formula	space group	method	result	expt.
Ba4ZnPu3O12	P-1	r²SCAN+U	hull distance 22 meV/atom; crystal density 8.00 g/cm3	-
BiSiF₇	P2₁, No. 4	DFT-r2SCAN	hull distance 0.0 meV/atom; E_coh per atom 4.51 eV per atom; crystal density 5.18 g/cm3; formation enthalpy with spin-orbit coupling -2.978 eV per atom	-
SrEuBr4	P2/m	r²SCAN+rVV10	hull distance 57 meV/atom; E_coh per atom 4.03 eV per atom; crystal density 4.40 g/cm3	-
KNaSnS₂	C2/m, No. 12	r²SCAN+rVV10	hull distance 59 meV/atom; E_coh per atom 3.36 eV per atom; crystal density 2.94 g/cm3; formation enthalpy with spin-orbit coupling -1.025 eV per atom	-
RbBe₂RhF₈	R3̄m, No. 166	DFT-r2SCAN	hull distance 80 meV/atom; E_coh per atom 4.55 eV per atom; crystal density 3.26 g/cm3	-
Cs2AgF4	Cmce	DFT-r2SCAN	hull distance 0.0 meV/atom; E_coh per atom 3.43 eV per atom; crystal density 5.02 g/cm3	-
CrHfTaO₆	P4₂nm, No. 102	r²SCAN+U	hull distance 23 meV/atom; crystal density 8.19 g/cm3; formation enthalpy with spin-orbit coupling -3.191 eV per atom	-
Pb₂CuO₂Cl₂	I4/mmm, No. 139	r²SCAN+rVV10	hull distance 37 meV/atom; E_coh per atom 3.89 eV per atom; crystal density 7.70 g/cm3; formation enthalpy with spin-orbit coupling -1.130 eV per atom	-
PdSnS	Pca2₁, No. 29	DFT-r2SCAN	hull distance 0.0 meV/atom; E_coh per atom 3.98 eV per atom; crystal density 7.26 g/cm3; formation enthalpy with spin-orbit coupling -0.539 eV per atom	-
Ag₂HgSiTe₂Se₂	C2, No. 5	r²SCAN+rVV10	hull distance 67 meV/atom; E_coh per atom 2.98 eV per atom; crystal density 6.44 g/cm3; formation enthalpy with spin-orbit coupling -0.191 eV per atom	-
Li₃MnSiO₄(CO₃)	P2₁/m, No. 11	r²SCAN+U	hull distance 42 meV/atom; crystal density 2.91 g/cm3	-
C₂₀H₁₈O	P1̄, No. 2	r²SCAN+rVV10	hull distance 147 meV/atom; E_coh per atom 5.17 eV per atom; crystal density 1.35 g/cm3	-
Ac2TeSe2	P-3m1	r²SCAN+rVV10	hull distance 18 meV/atom; E_coh per atom 5.33 eV per atom; crystal density 6.92 g/cm3; formation enthalpy with spin-orbit coupling -2.203 eV per atom	-
CoBrF	C2/m, No. 12	r²SCAN+U+rVV10	hull distance 65 meV/atom; crystal density 4.77 g/cm3	-
BaLaAgTe₂S	Cmcm, No. 63	r²SCAN+rVV10	hull distance 20 meV/atom; E_coh per atom 4.65 eV per atom; crystal density 6.03 g/cm3; formation enthalpy with spin-orbit coupling -1.691 eV per atom	-
SrLaAgTeSe₂	Cmcm, No. 63	r²SCAN+rVV10	hull distance 76 meV/atom; E_coh per atom 4.55 eV per atom; crystal density 5.75 g/cm3; formation enthalpy with spin-orbit coupling -1.672 eV per atom	-
RbPbI2F	P4/mmm	r²SCAN+rVV10	hull distance 101 meV/atom; E_coh per atom 3.14 eV per atom; crystal density 4.92 g/cm3; formation enthalpy with spin-orbit coupling -1.536 eV per atom	-
Mg3MnI8	R-3m	r²SCAN+U+rVV10	hull distance 1 meV/atom; crystal density 4.61 g/cm3; formation enthalpy with spin-orbit coupling -1.110 eV per atom	-
SrSnTeO₆	P312, No. 149	DFT-r2SCAN	hull distance 0.0 meV/atom; E_coh per atom 4.67 eV per atom; crystal density 5.43 g/cm3; formation enthalpy with spin-orbit coupling -1.949 eV per atom	-
RaZn2As2	I4/mmm	DFT-r2SCAN	hull distance 7 meV/atom; E_coh per atom 2.80 eV per atom; crystal density 7.02 g/cm3; formation enthalpy with spin-orbit coupling -0.769 eV per atom	-
Li₂CeNpSe₄	P2/m, No. 10	DFT-r2SCAN	hull distance 3 meV/atom; E_coh per atom 4.54 eV per atom; crystal density 5.84 g/cm3; formation enthalpy with spin-orbit coupling -1.814 eV per atom	-
Sr₃EuHf₄O₁₂	Pm, No. 6	DFT-r2SCAN	hull distance 1 meV/atom; E_coh per atom 7.00 eV per atom; crystal density 8.05 g/cm3; formation enthalpy with spin-orbit coupling -3.640 eV per atom	-
CuCrTiS₄	Cm, No. 8	DFT-r2SCAN	hull distance 80 meV/atom; E_coh per atom 4.48 eV per atom; crystal density 4.11 g/cm3	CuCrTiS4 (spinel, Fd-3m): density 3.93 g/cm³ (X-ray density)
(C₆H₁₀N₂)Cl₂	P1̄, No. 2	r²SCAN+rVV10	hull distance 147 meV/atom; E_coh per atom 4.40 eV per atom; crystal density 1.57 g/cm3	-
MoN₂ (molybdenum dinitride)	P6̄m2, No. 187	DFT-r2SCAN	hull distance 41 meV/atom; E_coh per atom 5.47 eV per atom; crystal density 7.26 g/cm3	-
La₄As₂O₄S₅	P1, No. 1	DFT-r2SCAN	hull distance 47 meV/atom; E_coh per atom 5.52 eV per atom; crystal density 4.89 g/cm3	-
C₂H₆Zn	P2₁/c, No. 14	r²SCAN+rVV10	hull distance 157 meV/atom; E_coh per atom 3.52 eV per atom; crystal density 1.92 g/cm3	-
Ba₃P₃O₁₀Br	P2₁2₁2₁, No. 19	DFT-r2SCAN	hull distance 0.0 meV/atom; E_coh per atom 5.61 eV per atom; crystal density 4.31 g/cm3	-
Ni₃Ti₃Te₂O₁₆	Cm, No. 8	r²SCAN+U	hull distance 123 meV/atom; crystal density 5.02 g/cm3; formation enthalpy with spin-orbit coupling -1.830 eV per atom	-
MnGeOTe	P2₁/m, No. 11	DFT-r2SCAN	hull distance 256 meV/atom; E_coh per atom 3.81 eV per atom; crystal density 5.88 g/cm3; formation enthalpy with spin-orbit coupling -0.750 eV per atom	-
C7H3NO4Pb	P21/c	r²SCAN+rVV10	hull distance 183 meV/atom; E_coh per atom 5.56 eV per atom; crystal density 3.42 g/cm3; formation enthalpy with spin-orbit coupling -0.526 eV per atom	-
CsIF₆ (cesium hexafluoroiodate(V))	R3̄, No. 148	DFT-r2SCAN	hull distance 13 meV/atom; E_coh per atom 2.94 eV per atom; crystal density 4.10 g/cm3; formation enthalpy with spin-orbit coupling -2.030 eV per atom	-